{"formula": "Y₇MnAl₂₄O₄₈", "sg": "P1, triclinic", "xc": "DFT-r2SCAN", "volume of the conventional unit cell (Z = 1) [Å³]": 848.8}
{"formula": "BaNiO3-type BaTiS₃", "xc": "DFT-r2SCAN", "unit cell volume [Å³]": 232.5, "number of formula units Z": 2}
{"formula": "Ba₈Pd₅Au", "sg": "I4̄, tetragonal", "xc": "DFT-r2SCAN", "unit cell volume (Z = 2) [Å³]": 958.4, "volume per atom [Å³]": 34.23}
{"formula": "WPt5", "sg": "P-62m", "xc": "DFT-PBEsol", "volume of the unit cell [Å³]": 90.26, "number of formula units Z": 1, "volume per atom [Å³]": 15.04}
{"formula": "BaAu3Ga", "sg": "I4mm", "xc": "DFT-r2SCAN", "unit cell volume [Å³]": 235.9, "number of atoms in the cell": 10}
{"formula": "Ta5As4", "sg": "I4/m", "xc": "DFT-PBE", "cell volume [Å³]": 337.0, "number of formula units Z": 2, "volume per atom [Å³]": 18.72}
{"formula": "body-centered cubic Pd", "xc": "EAM (force field)", "unit cell volume [Å³]": 29.41, "number of atoms in the cell": 2, "volume per atom [Å³]": 14.71}
{"formula": "Ga2Al4P3Sb3", "sg": "Pm", "xc": "PBE+D3(BJ)", "cell volume V [Å³]": 292.1, "number of atoms in the cell": 12}
{"formula": "Li₂MgIr", "sg": "P4̄3m, cubic", "xc": "DFT-r2SCAN", "conventional cell volume (Z = 4) [Å³]": 232.8}
{"formula": "RuRh4Ni", "sg": "Amm2", "xc": "DFT-PBEsol", "cell volume V (Z = 2) [Å³]": 156.6}
{"formula": "PbSrTi₂O₆", "sg": "P4/mmm, tetragonal", "xc": "DFT-PBEsol", "unit cell volume [Å³]": 119.2, "number of atoms in the cell": 10}
{"formula": "BiAl₃O₆", "sg": "R3, rhombohedral", "xc": "DFT-PBE", "cell volume (hexagonal axes) [Å³]": 309.0, "number of formula units Z": 3, "volume per atom [Å³]": 10.30}
{"formula": "Fe₂CoNi₂Ir₇", "sg": "Cmm2, orthorhombic", "xc": "DFT-HSE06", "remark": "doubtful", "unit cell volume (Z = 4) [Å³]": 643.8}
{"formula": "Ca₃N", "sg": "P6₃/mcm, hexagonal", "xc": "r2SCAN+rVV10", "volume of the conventional unit cell (Z = 2) [Å³]": 233.0}
{"formula": "Cd₃SbBr₃", "sg": "Pm3̄m, cubic", "xc": "SCAN", "unit-cell volume [Å³]": 196.4, "number of atoms in the cell": 7}
{"formula": "SrCu2GeS4", "sg": "I222", "xc": "DFT-r2SCAN", "cell volume (Z = 2) [Å³]": 337.0}
{"formula": "K₃Y₃HfSe₈", "sg": "R3̄m, rhombohedral", "xc": "r2SCAN+rVV10", "unit cell volume (hexagonal axes) [Å³]": 1330, "number of formula units Z": 3}
{"formula": "Ta₆W₅Pb₂", "sg": "I4/mmm, tetragonal", "xc": "DFT-r2SCAN", "unit cell volume [Å³]": 495.6, "number of formula units Z": 2}
{"formula": "CsCoO₂", "sg": "Cmcm, orthorhombic", "xc": "r2SCAN+rVV10", "cell volume [Å³]": 343.7, "number of formula units Z": 4}
{"formula": "CaAg4Sb", "sg": "F-43m", "xc": "DFT-HSE06", "volume of the unit cell (24 atoms) [Å³]": 513.6, "volume per atom [Å³]": 21.40}
{"formula": "Cu₃Sn₂O₅", "sg": "Cmc2₁, orthorhombic", "xc": "HSE06+D3", "unit cell volume [Å³]": 459.2, "number of formula units Z": 4, "volume per atom [Å³]": 11.48}
{"formula": "TlAs₂", "sg": "P6/mmm, hexagonal", "xc": "DFT (LDA)", "cell volume [Å³]": 64.86, "number of atoms in the cell": 3}
{"formula": "KCaMnO₄", "sg": "Cm, monoclinic", "xc": "r2SCAN+U", "cell volume V [Å³]": 424.2, "number of formula units Z": 4, "volume per atom [Å³]": 15.15}
{"formula": "PuRhAl", "sg": "P6̄2m, hexagonal", "xc": "DFT-PBEsol", "remark": "not the ground state", "conventional cell volume (Z = 3) [Å³]": 164.9}